DFT results

PBEsol predicts that Y2LuAlS6 (R3) has a total (electronic + ionic) dielectric constant of 17.2.
r2SCAN predicts that cubic IrPTe (P213, no. 198) has a total (electronic + ionic) dielectric constant of 20.6.
PBE+U predicts that orthorhombic YFeO3 (Pnma) has a total (electronic + ionic) dielectric constant of 30.0.
r2SCAN gives RbZn2(BO3)Br2 (R32) a total (electronic + ionic) dielectric constant of 4.7.
r2SCAN+rVV10 gives rhombohedral K3SbSeS3 (R3c, no. 161) a total (electronic + ionic) dielectric constant of 7.1.
r2SCAN predicts that Sn(SO3)2 (P21/c) has a total (electronic + ionic) dielectric constant of 7.5.
r2SCAN+D3(BJ) predicts that tetragonal CsRbBr2F2 (I4mm, no. 107) (4 GPa) has a total (electronic + ionic) dielectric constant of 6.7.
PBEsol gives BaBO3 (P1) (at 1.5 GPa) a total (electronic + ionic) dielectric constant of 8.5.
r2SCAN predicts that La2Bi2Ti3O12 (Fmm2) has a total (electronic + ionic) dielectric constant of 112.0. Experiment gives La2Bi2Ti3O12 (I4/mmm) a static permittivity of 101 (ceramic, at 100 kHz).
r2SCAN gives rhombohedral Mg2ScNbO6 (R3, no. 146) a total (electronic + ionic) dielectric constant of 19.5.
r2SCAN gives tetragonal Rb2N3I (P4/mbm, no. 127) a total (electronic + ionic) dielectric constant of 5.9.
PBEsol gives BaSr2CaTe4 (P2/m) (-0.5% biaxial strain in the (100) plane) a total (electronic + ionic) dielectric constant of 12.8.
r2SCAN predicts that monoclinic Ga2Se2S (Cc, no. 9) has a total (electronic + ionic) dielectric constant of 10.1.
r2SCAN gives tetragonal BaSrW2O8 (I-4m2, no. 119) a total (electronic + ionic) dielectric constant of 6.9.
r2SCAN and HSE06 predicts that 6H-BaTcO3 (P63/mmc, no. 194) has a total (electronic + ionic) dielectric constant of 19.9.
r2SCAN predicts that hexagonal RbMg(CO3)F (P-62m, no. 189) has a total (electronic + ionic) dielectric constant of 6.4.
r2SCAN gives YCuMgSe3 (P21/m) a total (electronic + ionic) dielectric constant of 17.7.
PBEsol+U predicts that rhombohedral Sr3CaIrO6 (R-3c, no. 167) has a total (electronic + ionic) dielectric constant of 15.4.
r2SCAN and r2SCAN+rVV10 gives La3Au3Sb4 (I-43d) a total (electronic + ionic) dielectric constant of 27.9.
PBEsol predicts that monoclinic Li2CdSiSeSTe2 (Cm, no. 8) (remark: doubtful) has a total (electronic + ionic) dielectric constant of 9.5.
PBEsol gives BaC2 (C2/m) (on the lattice of CaC2) (remark: doubtful: a control may not isolate what it is meant to, or may not be quite as described) a total (electronic + ionic) dielectric constant of 9.8.
revPBE+D3 predicts that cubic NaBa4Sb3O12 (Im-3m, no. 229) has a total (electronic + ionic) dielectric constant of 26.7. Measurements on NaBa4Sb3O12 (Im-3m) find a static permittivity of 14.8 (cubic, at 1 MHz).
PBE predicts that rock-salt NaBr (Fm-3m) has a total (electronic + ionic) dielectric constant of 7.2. Experiment gives it a static permittivity of 6.4 (NaCl type, infrared reflectivity oscillator fit).
r2SCAN predicts that rhombohedral CaIn2PbBr6 (R3, no. 146) (+3% [0001] uniaxial strain) has a total (electronic + ionic) dielectric constant of 17.3.